Calculations on PtPdS₂ (Pmmm) with r²SCAN + SOC (remark: The undoped crystal's own electrons and holes change the coefficient by 10 μV/K or more up to 10¹⁹ per cm³ at 300 K, up to 10²⁰ at 600 K and up to 10²⁰ at 900 K, and the second set's often at heavier doping and lower temperature too. Those values hang on the gap, and on giving electrons and holes the same relaxation time. r2SCAN usually makes a gap too narrow. HSE06 gives these bands a gap of 0.96 eV) yield an intrinsic a-axis thermopower at 300 K of 258 uV/K, an intrinsic a-axis thermopower at 600 K of 157 uV/K, an intrinsic a-axis thermopower at 900 K of 105 uV/K, a thermopower S (undoped, b direction, 300 K) of 11 uV/K, a thermopower S (undoped, b direction, 600 K) of -44 uV/K and a thermopower S (undoped, b direction, 900 K) of -56 uV/K.
With r²SCAN + SOC, we obtain for tetragonal TlSe (remark: The undoped crystal's own electrons and holes change the coefficient by 10 μV/K or more up to 10¹⁸ per cm³ at 300 K, up to 10¹⁹ at 600 K and up to 10²⁰ at 900 K, and the second set's often at heavier doping and lower temperature too. Those values, of which some even have their sign reversed, hang on the gap, and on giving electrons and holes the same relaxation time. r2SCAN usually makes a gap too narrow. HSE06 gives these bands a gap of 0.44 eV) an intrinsic a-axis thermopower at 300 K of -61 uV/K, an intrinsic a-axis thermopower at 600 K of -51 uV/K, an intrinsic a-axis thermopower at 900 K of -51 uV/K, a Seebeck coefficient Sc of the undoped material at 300 K of -309 uV/K, a Seebeck coefficient Sc of the undoped material at 600 K of -234 uV/K and a Seebeck coefficient Sc of the undoped material at 900 K of -212 uV/K.
With r²SCAN + SOC, we obtain for Ga₂Ag₂Se₃S (C2) (remark: The undoped crystal's own electrons and holes change the coefficient by 10 μV/K or more up to 10¹⁸ per cm³ at 900 K, and the second set's often at heavier doping and lower temperature too. Those values hang on the gap, and on giving electrons and holes the same relaxation time. r2SCAN usually makes a gap too narrow. HSE06 gives these bands a gap of 1.61 eV) a Seebeck coefficient along the maximum-conductivity direction at zero doping and T = 600 K of -633 uV/K, a Seebeck coefficient along the maximum-conductivity direction at zero doping and T = 900 K of -485 uV/K, an undoped Seebeck coefficient along the second-best conducting direction at 600 K of -681 uV/K, an undoped Seebeck coefficient along the second-best conducting direction at 900 K of -452 uV/K, a 600 K undoped thermopower along the axis of third-highest σ of -666 uV/K and a 900 K undoped thermopower along the axis of third-highest σ of -460 uV/K.
Calculations on Sc3SnB (Pm-3m) with r²SCAN + SOC (remark: The undoped crystal's own electrons and holes change the coefficient by 10 μV/K or more up to 10²¹ per cm³ at 300 K, up to 10²¹ at 600 K and up to 10²¹ at 900 K, and the second set's often at heavier doping and lower temperature too. Those values hang on the overlap, and on giving electrons and holes the same relaxation time. r2SCAN can close a real gap. HSE06 gives these bands no gap) yield an undoped Seebeck coefficient at 300 K of 36 uV/K, an undoped Seebeck coefficient at 600 K of 37 uV/K and an undoped Seebeck coefficient at 900 K of 35 uV/K.
Calculations on beta-PbO2 (P42/mnm) with HSE06 + SOC yield an undoped Seebeck coefficient at 300 K of -58 uV/K, an undoped Seebeck coefficient at 600 K of -35 uV/K and an undoped Seebeck coefficient at 900 K of -30 uV/K.
With r²SCAN + SOC, we obtain for NbNaN₂ (R3̄m) an intrinsic a-axis thermopower at 600 K of 408 uV/K, an intrinsic a-axis thermopower at 900 K of 211 uV/K and a Seebeck coefficient Sc of the undoped material at 900 K of -398 uV/K.
With r²SCAN + SOC, we obtain for WMoO6 (Amm2) an undoped Seebeck coefficient at 900 K of -548 uV/K.
With HSE06 + SOC, we obtain for Pb₂Te₃ (C2/c) a 300 K undoped thermopower along the axis of third-highest σ of -445 uV/K, a 600 K undoped thermopower along the axis of third-highest σ of -179 uV/K and a 900 K undoped thermopower along the axis of third-highest σ of -92 uV/K.
With HSE06 + SOC, we obtain for TiS₃ (Cmcm) an undoped Seebeck coefficient at 600 K of 82 uV/K and an undoped Seebeck coefficient at 900 K of 49 uV/K.
With r²SCAN + SOC, we obtain for marcasite-type RuAs₂ (remark: The undoped crystal's own electrons and holes change the coefficient by 10 μV/K or more up to 10¹⁸ per cm³ at 600 K and up to 10²⁰ at 900 K, and the second set's often at heavier doping and lower temperature too. Those values hang on the gap, and on giving electrons and holes the same relaxation time. r2SCAN usually makes a gap too narrow. HSE06 gives these bands a gap of 0.97 eV) a Seebeck coefficient Sc of the undoped material at 300 K of 220 uV/K, a Seebeck coefficient Sc of the undoped material at 600 K of -18 uV/K and a Seebeck coefficient Sc of the undoped material at 900 K of -90 uV/K.
With r²SCAN + SOC, we obtain for NbTe₄ (P4/mcc) (remark: The undoped crystal's own electrons and holes change the coefficient by 10 μV/K or more up to 10²¹ per cm³ at 300 K, up to 10²¹ at 600 K and up to 10²¹ at 900 K, and the second set's often at heavier doping and lower temperature too. Those values, of which some even have their sign reversed, hang on the overlap, and on giving electrons and holes the same relaxation time. r2SCAN can close a real gap. HSE06 gives these bands no gap) an intrinsic a-axis thermopower at 300 K of -21 uV/K, an intrinsic a-axis thermopower at 600 K of -40 uV/K, an intrinsic a-axis thermopower at 900 K of -49 uV/K, a Seebeck coefficient Sc of the undoped material at 300 K of 0 uV/K, a Seebeck coefficient Sc of the undoped material at 600 K of 1 uV/K and a Seebeck coefficient Sc of the undoped material at 900 K of 3 uV/K.
Calculations on 6R-PbI2 (R-3m) with r²SCAN + SOC yield an intrinsic a-axis thermopower at 900 K of -585 uV/K and a Seebeck coefficient Sc of the undoped material at 900 K of 1161 uV/K.